DFT results

C$_{18}$H$_{19}$F$_{2}$FeN$_{6}$O$_{3}$S$_{2}$ (space group Cc, no. 9) was studied in rVV10 (remark: doubtful), where its cell volume equals 2085 Å³ and its number of formula units Z equals 4.